## NaMnBi (P4/nmm)
GGA-PBE results
unit cell volume (Z = 2): 154.1 Å³

## Zn3TlPAs2 (No. 187)
PET-OMat-S (machine-learned potential) results
unit-cell volume (7 atoms): 156.5 Å³

## Al2PAs (R3m)
GGA-PBEsol results
conventional cell volume (hexagonal axes): 259.4 Å³
number of atoms in the cell: 12

## MgPt5Si (P4/mmm)
r²SCAN results
unit cell volume (7 atoms): 107.6 Å³

## Ca3IrGa3 (C2/m)
r²SCAN results
unit-cell volume (Z = 4): 653.2 Å³

## AlRh6Si4 (No. 187)
r2SCAN+SOC results
conventional cell volume (11 atoms): 152.4 Å³

## Y2RuNiGe4 (Amm2)
GGA-PBEsol results
unit cell volume (16 atoms): 288.9 Å³

## BaPbTi2O6 (No. 38)
GGA-PBEsol results
unit-cell volume: 250.1 Å³
number of atoms in the cell: 20
volume per atom: 12.51 Å³

## TlZnInF6 (No. 74)
r²SCAN results
unit cell volume (36 atoms): 623.9 Å³

## Sn2CdSeTe2 (P21/m)
GGA-PBE results
unit-cell volume (12 atoms): 358.0 Å³

## AcAt3 (No. 176)
HSE06 results
volume of the unit cell (Z = 2): 370.3 Å³

## LaPt2Al2 (No. 139)
MS-PBEl results
unit cell volume (Z = 2): 196.0 Å³

## Ga4AlP5 (No. 44)
r²SCAN results
cell volume V: 406.4 Å³
number of atoms in the cell: 20

## Zr4P3S (R-3m)
r²SCAN results
cell volume V (hexagonal axes): 445.4 Å³
number of atoms in the cell: 24

## ZnCd3O4 (No. 215)
vdW-DF results
unit cell volume: 131.2 Å³
number of atoms in the cell: 8
volume per atom: 16.40 Å³

## RbCu4P3 (No. 166)
MACE-MPA-0 (machine-learned potential) results
unit cell volume (hexagonal axes, 24 atoms): 444.4 Å³